La3Pd4Zn2 [C2/m] by r²SCAN -> number of 5d electrons per lanthanum atom in filled states 2.2, DOS-weighted average of E − E_F over occupied La 5d states -2.22 eV, number of 4f electrons per lanthanum atom in filled states 0.2, DOS-weighted average of E − E_F over occupied La 4f states -2.24 eV, number of 4d electrons per palladium atom in filled states 9.3, DOS-weighted average of E − E_F over occupied Pd 4d states -3.35 eV
CsNi3In5 [P6/mmm] by r2SCAN+rVV10 -> compression modulus 36 GPa
InAsO3 [R3m] by r²SCAN -> fastest elastic wave speed in any crystal direction 5.78 km s⁻¹, minimum sound velocity over all directions 1.83 km s⁻¹
SrPd(PO4)2 [C2/c], 600 K by r²SCAN -> intragranular κ_lat along the a axis (grain size 100 nm) 1.2 W/(m K), grain-interior phonon thermal conductivity parallel to b at 100 nm grain size 2.3 W/(m K), single-grain lattice thermal conductivity κ_l (c axis, 100 nm grain) 1.5 W/(m K)
KNiPO4·H2O [Pmn21] by r2SCAN+U -> number of 3p electrons per phosphorus atom in filled states 1.1, barycentre of the filled part of the P 3p band referenced to the valence band edge E_v -4.95 eV, number of 2p electrons per oxygen atom in filled states 5.1, barycentre of the filled part of the O 2p band referenced to the valence band edge E_v -3.16 eV
Sc2Se3 [R-3m] by r2SCAN+rVV10 -> calculated direct band gap 2.11 eV; vs measured: Sc2Se3 (Fddd): band gap 2.13 eV
ordered ZnSe0.75S0.25 [P-43m], Ho_Zn center by HSE (remark: 4f levels left out) -> (+1/0) level relative to the valence band maximum 2.56 eV, (+1/0) level's depth below the conduction band minimum 0.02 eV
a-Zn-Sn-W-O (cation ratio Zn:Sn:W = 53:34:13) by r2SCAN with HSE06's shift (remark: a learned potential made the glass) -> calculated Tauc band gap 3.055 eV, refractive index at 633 nm 2.045
InSe3 [P1] by HSE06 with spin–orbit coupling -> intrinsic conductivity normalised by the relaxation time τ at 900 K 0.0019 ×10¹⁸ per Ω m s
PtS2Cl2 [C2/m], +2.4% axial strain along [010] at fixed cross-section by vdW-DF3-opt2 -> lowest Γ-point phonon frequency excluding acoustic modes (imaginary reported as negative) 96.54 cm-1
GdBi2O4Cl [P4/mmm] by r²SCAN -> number of 6p electrons per bismuth atom in filled states 1.4, barycentre of the filled part of the Bi 6p band referenced to the valence band edge E_v -3.34 eV, number of 2p electrons per oxygen atom in filled states 5.0, barycentre of the filled part of the O 2p band referenced to the valence band edge E_v -2.21 eV, number of 3p electrons per chlorine atom in filled states 5.6, barycentre of the filled part of the Cl 3p band referenced to the valence band edge E_v -1.92 eV
InCr(BF4)F2 [P1] by r2SCAN+U -> CBM effective mass 2.80 m_0
3R-MoSe2 [R3m] by r2SCAN+rVV10 -> modulus of elasticity in shear 34.0 GPa, elastic modulus (E) 83.0 GPa, Poisson's coefficient ν 0.22, density ρ 6.81 g/cm^3, bulk modulus B 37.1 GPa, universal anisotropy index (5G_V/G_R + K_V/K_R − 6) 4.2; vs measured: MoSe2 (P63/mmc): bulk modulus 45.7 GPa; MoSe2 (hexagonal, P63/mmc): density 6.9806 g/cm³ (single crystal)
Fe6Ni5Pd [Cmmm] by r²SCAN -> number of 3d electrons per iron atom in filled states 6.7, DOS-weighted average of E − E_F over occupied Fe 3d states -2.99 eV, number of 3d electrons per nickel atom in filled states 8.8, DOS-weighted average of E − E_F over occupied Ni 3d states -2.29 eV, number of 4d electrons per palladium atom in filled states 9.3, DOS-weighted average of E − E_F over occupied Pd 4d states -3.90 eV
Sc2NbWC3H [R3m] by r²SCAN -> modulus of elasticity in shear 136 GPa, elastic modulus (E) 336 GPa
Zr3CoPtNiAl3 [P3], Vac_Al (q = 0) center, 27-atom cell, chemical potentials of the pure elements by r²SCAN -> formation energy 3.0 eV
Ca2ZrSe4 [Pbam] by r2SCAN+rVV10 -> mean Bader charge on calcium atoms 1.50 e, mean Bader charge on zirconium atoms 2.10 e, mean Bader charge on selenium atoms -1.28 e
ordered CoPSe0.5S0.5 [P21] by PBEsol+U -> ε_s 22
SrRuRhGe2 [I-4m2] by r²SCAN -> Sr 4d contribution to N(E_F) in states per eV per Sr atom 0.32, Ru 4d contribution to N(E_F) in states per eV per Ru atom 0.73, Rh 4d contribution to N(E_F) in states per eV per Rh atom 0.29, Ge 4s contribution to N(E_F) in states per eV per Ge atom 0.049, Ge 4p contribution to N(E_F) in states per eV per Ge atom 0.26
NaSn2(PO4)3 [R-3c], interstitial Na, in the growth that favours it most by r2SCAN with HSE06 band edges -> defect formation energy at mid-gap -0.32 eV
ullmannite-type PdSbSe, (100) facet by RPBE -> E_ads(O) from RPBE 1.61 eV, E_ads of OOH (RPBE) 3.77 eV, difference in adsorption energy (O minus OOH) calculated with the RPBE functional -2.15 eV
Mg7Zn [P-6m2], -0.5% uniaxial strain along [1-100] by BEEF-vdW -> mean atomic volume 22 Å³ per atom
La3YIr8 [R3m], Vac_La (q = 0) center, 3a position, fractional coordinates 0, 0, 0.5, lanthanum-rich environment by r²SCAN -> formation energy before geometry optimization 4.25 eV, change in net magnetic moment 0.0 μB
Hf3CoGa3 [C2/m] by r²SCAN -> D(E_F) 0.55 per eV per atom
Ce2PI2 [P-3m1] by r2SCAN+rVV10 -> Ce-site μ_spin magnitude (incl. SOC) 1.01 μB, total spin magnetization with SOC 2.20 μB per formula unit
orthorhombic BaTiO3(100)/NbFeSb(110) interface by r2SCAN+rVV10 -> ideal work of separation (W_sep) 1.70 J/m2, closest atomic contact across the interface 1.97 angstrom, interface dipole Δ 0.10 eV
LaRh2B2 [Fddd] by r²SCAN (remark: metallic, and in good metals electrons carry most of the heat) -> B/G ratio 3.42, speed of longitudinal sound waves 5.44 km s⁻¹, shear-wave speed c_s 2.49 km s⁻¹, Debye sound velocity v_D 2.81 km s⁻¹, Debye temperature 338 K, minimum lattice thermal conductivity 0.95 W/(m K)
LiZn2GaSe4 [I-42m] by optB88-vdW -> m_h* (harmonic average over directions) 0.349 m_0
Rh2CoAl3 [Cmmm] by SevenNet-0 (machine-learned potential) -> lowest Γ-point phonon frequency excluding acoustic modes (imaginary reported as negative) 98.36 cm-1
KPdO6Br [P312] by evGW0@PBEsol -> calculated lowest direct band-gap energy E_dir 3.462 eV
Ca2Pt3CuGa4 [P-4m2] by r²SCAN -> NN Cu–Ga separation 2.48 angstrom, NN Pt–Ga separation 2.48 angstrom, NN Ca–Pt separation 3.22 angstrom
TiNi5Zn4 [P4/mmm] by r²SCAN -> stiffness coefficient c11 233 GPa, stiffness coefficient c12 113 GPa, stiffness coefficient c13 160 GPa, stiffness coefficient c33 193 GPa, stiffness coefficient c44 115 GPa, stiffness coefficient c66 76.6 GPa